Within r2SCAN, trigonal Rb2In4O7 (space group P-31m, no. 162) is found to have a convex hull distance ΔE_hull of 13 meV per atom, a cohesive energy (E_coh) of 4.15 eV per atom and a volumetric mass density of 6.05 g cm⁻³. In experiments on it, the density is 6.13 g/cm³ (calculated from X-ray cell).
monoclinic Rb3KAu2Sb2 (space group Pm, no. 6) was studied in r2SCAN+rVV10, where its convex hull distance ΔE_hull equals 3 meV per atom, its cohesive energy (E_coh) equals 2.65 eV per atom, its volumetric mass density equals 5.43 g cm⁻³ and its formation energy per atom including spin-orbit coupling equals -0.568 eV per atom.
Within r2SCAN+U, LiCrVO4 (space group Imma) is found to have a convex hull distance ΔE_hull of 23 meV per atom and a volumetric mass density of 4.10 g cm⁻³.
Within r2SCAN+rVV10, tetragonal MgMn3Te4 (space group P-4m2, no. 115) is found to have a convex hull distance ΔE_hull of 25 meV per atom, a cohesive energy (E_coh) of 3.44 eV per atom, a volumetric mass density of 4.61 g cm⁻³ and a formation energy per atom including spin-orbit coupling of -0.649 eV per atom.
Within r2SCAN+U, trigonal Rb2PuF6 (space group P-3m1, no. 164) is found to have a convex hull distance ΔE_hull of 54 meV per atom and a volumetric mass density of 5.31 g cm⁻³.
Within r2SCAN+U, Ba2Cu3O4Br2 (space group I4/mmm) is found to have a convex hull distance ΔE_hull of 0.0 meV per atom and a volumetric mass density of 5.04 g cm⁻³.
HgBe2In2I6 (space group P-1) was studied in r2SCAN+rVV10, where its convex hull distance ΔE_hull equals 52 meV per atom, its cohesive energy (E_coh) equals 2.54 eV per atom, its volumetric mass density equals 5.21 g cm⁻³ and its formation energy per atom including spin-orbit coupling equals -0.469 eV per atom.
C16H10S2 (space group P-1) was studied in r2SCAN+rVV10, where its convex hull distance ΔE_hull equals 314 meV per atom, its cohesive energy (E_coh) equals 5.26 eV per atom and its volumetric mass density equals 1.43 g cm⁻³.
tetragonal CaNiCoF6 (space group P4_2nm, no. 102) was studied in r2SCAN+U, where its convex hull distance ΔE_hull equals 45 meV per atom and its volumetric mass density equals 3.92 g cm⁻³.
Within r2SCAN, orthorhombic Rb2PtClF3 (space group Amm2, no. 38) is found to have a convex hull distance ΔE_hull of 37 meV per atom, a cohesive energy (E_coh) of 3.72 eV per atom, a volumetric mass density of 4.84 g cm⁻³ and a formation energy per atom including spin-orbit coupling of -2.134 eV per atom.
Zn3(PO4)2 (space group P-1) was studied in r2SCAN, where its convex hull distance ΔE_hull equals 14 meV per atom, its cohesive energy (E_coh) equals 4.73 eV per atom and its volumetric mass density equals 4.41 g cm⁻³. In experiments on Zn3(PO4)2 (monoclinic), the density is 4 g/cm³ (288 K).
Within r2SCAN+rVV10, monoclinic CH3KO4S (space group P2_1/c, no. 14) is found to have a convex hull distance ΔE_hull of 143 meV per atom, a cohesive energy (E_coh) of 4.19 eV per atom and a volumetric mass density of 2.21 g cm⁻³.
Within r2SCAN+rVV10, LiTl2LaCl6 (space group P21/c) is found to have a convex hull distance ΔE_hull of 58 meV per atom, a cohesive energy (E_coh) of 3.86 eV per atom, a volumetric mass density of 4.59 g cm⁻³ and a formation energy per atom including spin-orbit coupling of -1.980 eV per atom.
Within r2SCAN+rVV10, triclinic KZrCl14 (space group P1, no. 1) is found to have a convex hull distance ΔE_hull of 82 meV per atom, a cohesive energy (E_coh) of 2.60 eV per atom and a volumetric mass density of 2.20 g cm⁻³.
Within r2SCAN, tetragonal Ca2SeF2 (space group I4/mmm, no. 139) is found to have a convex hull distance ΔE_hull of 66 meV per atom, a cohesive energy (E_coh) of 5.10 eV per atom and a volumetric mass density of 3.75 g cm⁻³.
MnTi2GeO6 (space group R3) was studied in r2SCAN+U, where its convex hull distance ΔE_hull equals 142 meV per atom and its volumetric mass density equals 4.53 g cm⁻³.
Within r2SCAN+rVV10, hexagonal GdHCl2 (space group P6_3/mmc, no. 194) is found to have a convex hull distance ΔE_hull of 0.0 meV per atom, a cohesive energy (E_coh) of 4.40 eV per atom and a volumetric mass density of 4.75 g cm⁻³.
triclinic C33H24N4 (space group P1, no. 1) was studied in r2SCAN+rVV10, where its convex hull distance ΔE_hull equals 195 meV per atom, its cohesive energy (E_coh) equals 5.37 eV per atom and its volumetric mass density equals 1.39 g cm⁻³.
orthorhombic CsAgPaSe3 (space group Cmcm, no. 63) was studied in r2SCAN+rVV10, where its convex hull distance ΔE_hull equals 4 meV per atom, its cohesive energy (E_coh) equals 4.52 eV per atom, its volumetric mass density equals 6.44 g cm⁻³ and its formation energy per atom including spin-orbit coupling equals -1.359 eV per atom.
monoclinic ordered Sr0.5Ca2.5Sb2 (space group C2/m, no. 12) was studied in r2SCAN+rVV10, where its convex hull distance ΔE_hull equals 82 meV per atom, its cohesive energy (E_coh) equals 3.57 eV per atom, its volumetric mass density equals 3.74 g cm⁻³ and its formation energy per atom including spin-orbit coupling equals -1.149 eV per atom.
triclinic C15H14Br2O4 (space group P-1, no. 2) was studied in r2SCAN+rVV10, where its convex hull distance ΔE_hull equals 236 meV per atom, its cohesive energy (E_coh) equals 4.87 eV per atom and its volumetric mass density equals 1.95 g cm⁻³.
Within r2SCAN+U, Ba2Fe2As4O11 (space group I4/mcm) is found to have a convex hull distance ΔE_hull of 0.0 meV per atom and a volumetric mass density of 4.67 g cm⁻³.
cubic Rb3BiSe3 (space group P2_13, no. 198) was studied in r2SCAN+rVV10, where its convex hull distance ΔE_hull equals 0.0 meV per atom, its cohesive energy (E_coh) equals 3.00 eV per atom, its volumetric mass density equals 4.55 g cm⁻³ and its formation energy per atom including spin-orbit coupling equals -1.095 eV per atom.
Within r2SCAN+rVV10, rhombohedral K2CdSnBr6 (space group R3, no. 146) is found to have a convex hull distance ΔE_hull of 47 meV per atom, a cohesive energy (E_coh) of 2.88 eV per atom, a volumetric mass density of 3.90 g cm⁻³ and a formation energy per atom including spin-orbit coupling of -1.325 eV per atom.